Within r2SCAN, TiTaC2 (I41/amd) is found to have a formation energy per atom of -0.91 eV per atom.
KH3Se2O6 (Pbcn) was studied in PBE, where its formation energy per atom equals -1.05 eV per atom. In experiments on it, the formation enthalpy is -1329.1 kJ/mol (polycrystal, 298.15 K, solution calorimetry).
Within r²SCAN+rVV10, P4O7S (P-1) is found to have a formation energy per atom of -1.72 eV per atom.
AlGaBaO4 (P63) was studied in PBEsol, where its formation energy per atom equals -2.66 eV per atom.
Within PBEsol, SnTiS3Se (C2/m) is found to have a formation energy per atom of -0.79 eV per atom.
ScLa6Ca (P4/mmm) was studied in r2SCAN, where its formation energy per atom equals 0.04 eV per atom.
Within r²SCAN-L, CdLaCsTe3 (Cmcm) (remark: doubtful: it includes the strain energy of another functional's geometry) is found to have a formation energy per atom of -1.34 eV per atom.
Within r2SCAN, Na4MnNp3N8 (P-1) is found to have a formation energy per atom of -0.93 eV per atom.
Cu2ThP2 (P-3m1) was studied in HSE06, where its formation energy per atom equals -0.91 eV per atom.
LaBaON (Pmc21) was studied in r2SCAN, where its formation energy per atom equals -2.04 eV per atom.
Within r2SCAN, ZnMg5O6 (P-4m2) is found to have a formation energy per atom of -2.63 eV per atom.
CdScAl2 (I4/mmm) was studied in r2SCAN, where its formation energy per atom equals -0.33 eV per atom.
Within PBEsol, RhMnF6 (R-3) (remark: not the ground state) is found to have a formation energy per atom of -1.92 eV per atom.
SnGe2Si (I-42d) was studied in r²SCAN+rVV10, where its formation energy per atom equals 0.04 eV per atom.
RhFe6V (P4/mmm) was studied in r2SCAN, where its formation energy per atom equals -0.12 eV per atom.
Bi4Ba3O12 (Im-3m) was studied in r²SCAN+rVV10, where its formation energy per atom equals -1.81 eV per atom.
C14 Al2Hf (P63/mmc) was studied in r²SCAN-L, where its formation energy per atom equals -0.49 eV per atom.
K2ZrB2O6 (R-3m) was studied in r2SCAN, where its formation energy per atom equals -2.85 eV per atom.
Within MACE-MPA-0 (machine-learned potential), GaFe5 (Cmmm) is found to have a formation energy per atom of -0.06 eV per atom.
CdHoCsTe3 (Cmcm) was studied in r²SCAN+rVV10, where its formation energy per atom equals -1.29 eV per atom.
Cu5Mn (Cmmm) was studied in r2SCAN, where its formation energy per atom equals -0.01 eV per atom.
Within r²SCAN+rVV10, In5Mg3Pt4 (P-43m) is found to have a formation energy per atom of -0.63 eV per atom.
spinel CdTm2S4 was studied in LDA, where its formation energy per atom equals -1.73 eV per atom.
TiCoScSi2 (C2/m) was studied in vdW-DF2 (remark: doubtful: it includes the strain energy of another functional's geometry), where its formation energy per atom equals -0.55 eV per atom.